Simulation summary

With rev-vdW-DF2, we obtain for SnGeSe4 (P-3m1) a conventional cell volume (6 atoms) of 146.6 Å³ and a volume per atom of 24.44 Å³.
With DFT (r2SCAN), we obtain for Pb2SiGe2 (R3m) a unit cell volume (hexagonal axes) of 853.5 Å³ and a number of atoms in the cell of 30.
With SevenNet-0 (machine-learned potential), we obtain for Ga2AlBN4 (Pm) a unit cell volume of 78.66 Å³ and a number of atoms in the cell of 8.
With DFT (r2SCAN), we obtain for Cs3KSe2 (P-4m2) a volume of the conventional unit cell of 285.1 Å³ and a number of formula units Z of 1.
With DFT (PBEsol), we obtain for AlB2-type zirconium boride (P6/mmm) a cell volume V of 30.27 Å³ and a number of formula units Z of 1.
Calculations on Rb2LiSbI6 (Fm-3m) with DFT (PBEsol) yield a unit-cell volume (40 atoms) of 1617 Å³.
With DFT-LDA, we obtain for BaCa3Sb2O (I4mm) a unit-cell volume of 372.5 Å³ and a number of formula units Z of 2.
Calculations on Nb3MoRu2 (Cmmm) with BEEF-vdW yield a unit cell volume of 195.5 Å³ and a number of atoms in the cell of 12.
Calculations on Rb2Te2 (P-62m) with r²SCAN+D3 yield a cell volume V (Z = 3) of 561.6 Å³.
Calculations on face-centered cubic wolfram with PW91 yield a volume of the unit cell (4 atoms) of 66.26 Å³.
With r²SCAN+D3(BJ), we obtain for C4H8N3O4P (P1) a unit cell volume (Z = 1) of 185.5 Å³.
With PET-OMAD-S (machine-learned potential), we obtain for Au2Zn3Ga3 (R32) a unit cell volume (hexagonal axes, Z = 3) of 376.5 Å³.
With hybrid DFT (HSE06), we obtain for Sc4AuGa3 (P4/mmm) a cell volume of 153.0 Å³ and a number of atoms in the cell of 8.
Calculations on Ti6Co2Ir (Immm) with DFT (r2SCAN) yield a unit-cell volume of 543.2 Å³ and a number of formula units Z of 4.
Calculations on KAmAsS4 (P21/m) with r²SCAN+rVV10 yield a volume of the unit cell of 361.6 Å³ and a number of atoms in the cell of 14.
Calculations on TaWAs4 (Cmmm) with DFT (PBEsol) yield a volume of the unit cell (12 atoms) of 192.7 Å³.